| compound | space group | functional | bulk modulus [GPa] |
|---|---|---|---|
| Sr2Ag7Al3 | P2/m | r2SCAN | 71 |
| Mo3Cr3B4 | Amm2 | r2SCAN | 253 |
| Ti4CrGa14Ge | I4/m | PBEsol | 110 |
| CoNi2Sn3 | P-3m1 | r2SCAN | 131 |